{"compound": "tetragonal Pb3HfTi2O9", "space_group": "P4mm, #99", "method": "GGA-PBEsol", "unit-cell volume [Å³]": 195.4, "number of atoms in the cell": 15}
{"compound": "monoclinic Al12P9Sb2As", "space_group": "Cm, #8", "method": "SevenNet-0 (machine-learned potential)", "unit cell volume (48 atoms) [Å³]": 1064, "volume per atom [Å³]": 22.16}
{"compound": "VP2O7", "space_group": "P-1", "method": "r2SCAN+U", "conventional cell volume [Å³]": 278.0, "number of atoms in the cell": 20}
{"compound": "VNi5", "space_group": "C2/m", "method": "GGA-PBEsol", "volume of the conventional unit cell (12 atoms) [Å³]": 127.3, "volume per atom [Å³]": 10.61}
{"compound": "Ti2PdPb", "space_group": "P4/nmm", "method": "r2SCAN meta-GGA", "unit cell volume [Å³]": 161.5, "number of atoms in the cell": 8, "volume per atom [Å³]": 20.19}
{"compound": "trigonal TiO2", "space_group": "P3121, #152", "method": "PET-OMAD-S (machine-learned potential)", "cell volume [Å³]": 176.3, "number of formula units Z": 3}
{"compound": "tetragonal LiCuHgSnTe4", "space_group": "I-4, #82", "method": "GGA-PBEsol", "conventional cell volume [Å³]": 491.2, "number of formula units Z": 2}
{"compound": "triclinic Cs4Ga2Se5", "space_group": "P-1, #2", "method": "r2SCAN+rVV10", "volume of the conventional unit cell (Z = 2) [Å³]": 779.7}
{"compound": "cubic Cs2TlRuF6", "space_group": "Fm-3m, #225", "method": "GGA-PBEsol", "conventional cell volume (Z = 4) [Å³]": 783.3}
{"compound": "orthorhombic La4Ga2Al4SnGe", "space_group": "Imm2, #44", "method": "HSE06 hybrid DFT", "cell volume V [Å³]": 594.4, "number of formula units Z": 2}
{"compound": "rhombohedral In4Al3N2Sb5", "space_group": "R3m, #160", "method": "r2SCAN meta-GGA", "unit cell volume (hexagonal axes, 42 atoms) [Å³]": 1123}
{"compound": "chalcopyrite AgInSe2", "method": "r2SCAN meta-GGA", "unit cell volume [Å³]": 449.3, "number of atoms in the cell": 16}
{"compound": "CuZn2GaTe4", "space_group": "I-42m", "method": "r2SCAN+rVV10", "unit-cell volume [Å³]": 439.8, "number of formula units Z": 2}
{"compound": "orthorhombic BaMg3O4", "space_group": "Cmmm, #65", "method": "vdW-DF-cx", "unit cell volume (Z = 2) [Å³]": 203.1}
{"compound": "tetragonal LiCuO", "space_group": "I4/mmm, #139", "method": "PW91", "volume of the unit cell (24 atoms) [Å³]": 282.8}
{"compound": "tetragonal Hf2N2O", "space_group": "I4/mmm, #139", "method": "SevenNet-l3i5+D3(BJ) (machine-learned potential)", "cell volume V [Å³]": 172.2, "number of atoms in the cell": 10}
{"compound": "monoclinic ScTa(PO4)2(SO4)", "space_group": "Cc, #9", "method": "r2SCAN meta-GGA", "cell volume [Å³]": 990.1, "number of formula units Z": 4}
{"compound": "SrSn2As2", "space_group": "R-3m", "method": "HSE06 hybrid DFT", "cell volume V (hexagonal axes, Z = 3) [Å³]": 419.4}
{"compound": "tetragonal KCuCoS2", "space_group": "I-4m2, #119", "method": "r2SCAN meta-GGA", "conventional cell volume [Å³]": 195.5, "number of atoms in the cell": 10}
{"compound": "L12 Pt3In", "method": "rev-vdW-DF2", "cell volume [Å³]": 65.25, "number of formula units Z": 1}
{"compound": "monoclinic Sb8Te11S", "space_group": "Pm, #6", "method": "PET-OMat-S+D3(BJ) (machine-learned potential)", "unit cell volume [Å³]": 624.7, "number of atoms in the cell": 20, "volume per atom [Å³]": 31.24}
{"compound": "rhombohedral YInNi2O6", "space_group": "R3, #146", "method": "PET-OMat-S (machine-learned potential)", "unit-cell volume (hexagonal axes, 30 atoms) [Å³]": 337.0, "volume per atom [Å³]": 11.23}
{"compound": "BaPdHgGa", "space_group": "R3m", "method": "N12", "unit cell volume (hexagonal axes, Z = 3) [Å³]": 308.5}
{"compound": "orthorhombic Cd2Hg2SeSTe2", "space_group": "Pmm2, #25", "method": "GGA-PBEsol", "unit cell volume (8 atoms) [Å³]": 243.9}